ScRu2Sb (Fm-3m) | r2SCAN+rVV10 | conventional cell volume 253.1 Å³ | number of formula units Z 4
IrSn4 (Ccce) | PBEsol | conventional cell volume (Z = 4) 455.1 Å³